| compound | space group | method | mean interband ε2 from 800 to 2500 nm |
|---|---|---|---|
| Ni4Ca2Ge3As | P4mm, tetragonal | r²SCAN | 20 |
| HfTe | P4/nmm | r2SCAN+rVV10 | 18 |